First-principles data

PBEsol+DMFT predicts that Ir3Mo (Pm-3m) has a Sommerfeld coefficient γ of 8.088 mJ/(mol K²).
r2SCAN gives Pd6LaSb4 (P-6m2) an energy above the ground-state hull of 49 meV per atom, a cohesive energy of 4.15 eV per atom, a DOS at the Fermi level of 0.35 per eV per atom, an unrenormalised electronic heat capacity coefficient of 9.1 mJ/(mol K²), a mass per unit volume of 9.62 g cm⁻³ and a formation energy with SOC of -0.625 eV per atom.